First-principles data

crystal; symmetry; functional; remark; result
orthorhombic PbVO3Cl; Pnma; r²SCAN+rVV10; -; magnetic moment 0.00 μB/formula unit
monoclinic CaZnSiO4·H2O; Cc; r2SCAN meta-GGA; -; magnetic moment per formula unit 0.00 μB
rhombohedral RbTa(BO3)2; R-3; r2SCAN meta-GGA; -; total spin moment 0.00 μB/formula unit
Co2B2O3Se3; P1; r²SCAN+rVV10; -; net moment 0.2 μB/formula unit
Y2ZnFe3; R-3m; DFT (PBEsol); another spin order may be lower; net magnetic moment 3.96 μB/formula unit
tetragonal Ag2OsO6; P4_2/mnm; DFT (PBEsol); -; magnetic moment per formula unit 0.00 μB
tetragonal HfPt5Bi2; I4/mmm; r2SCAN meta-GGA; -; magnetic moment per formula unit 0.00 μB
trigonal IrNi3Co6Al2; P3m1; AM05; another spin order may be lower; magnetic moment 9.90 μB per formula unit
cubic Mn2Rh6B; Fm-3m; r²SCAN+rVV10; other calculations of this phase find no net moment; total magnetization 8.31 μB per formula unit
cubic VCo2Zn; Fm-3m; r2SCAN meta-GGA; other calculations of this phase find no net moment; total magnetic moment 1.10 μB/formula unit
Bi2Te2S; R-3m; HSE06+D3; -; total magnetic moment per formula unit 0.00 μB
cubic VWMoRu; F-43m; r2SCAN meta-GGA; -; magnetic moment 0.50 μB/formula unit
triclinic ZnMoO4·H2O; P-1; r2SCAN meta-GGA; -; total spin moment 0.00 μB per formula unit
trigonal Mn3Pb3Se5Te; P3m1; DFT (PBEsol); another spin order may be lower; magnetic moment 14.68 μB/formula unit
orthorhombic LaRhCu; Imma; r2SCAN meta-GGA; -; magnetic moment per formula unit 0.00 μB
monoclinic TlIrOCl4; C2/m; vdW-DF3-opt2; -; magnetic moment 0.00 μB/formula unit
PrAgPb; P63mc; r2SCAN meta-GGA; not the ground state; net moment 2.19 μB/formula unit
tetragonal magnesium chloride fluoride; P4/nmm; rev-vdW-DF2; -; magnetic moment 0.00 μB/formula unit
tetragonal Ta2Mn; I4/mmm; OFR2; -; total spin moment per formula unit 0.00 μB
Gd2Co17; R-3m; r2SCAN meta-GGA; -; magnetic moment 14.31 μB per formula unit
BiCuF6; R-3; HSE06 hybrid DFT; -; net magnetic moment 0.00 μB/formula unit
AgZnVO4; Cc; r2SCAN meta-GGA; -; magnetic moment 0.00 μB per formula unit
monoclinic Cs2NaLaI6; P2_1/c; DFT (PBE); -; total magnetic moment 0.00 μB/formula unit
RbAl(SO4)2; P-3m1; r2SCAN meta-GGA; -; total spin moment 0.00 μB per formula unit
monoclinic MgCdAlSi2N5; P2_1; HSE06 hybrid DFT; -; magnetic moment per formula unit 0.00 μB
monoclinic V4Mn5Co; P2/m; r2SCAN meta-GGA; -; total spin moment 0.00 μB per formula unit
trigonal Cd2TeS; P3m1; HSE06+D3; -; magnetic moment 0.00 μB/formula unit
rhombohedral Ag2HfTeO6; R3; r2SCAN meta-GGA; -; net moment 0.00 μB/formula unit
β-manganese dioxide; P4_2/mnm; HSE06 hybrid DFT; -; total magnetic moment 0.00 μB/formula unit
cubic Mo3Fe3C; Fd-3m; r2SCAN meta-GGA; -; net moment 7.57 μB/formula unit
Co7Ni; Fm-3m; r2SCAN meta-GGA; -; magnetic moment 13.64 μB per formula unit
rhombohedral CuFe(PO4)2; R3; r²SCAN+U; -; magnetic moment per formula unit 1.00 μB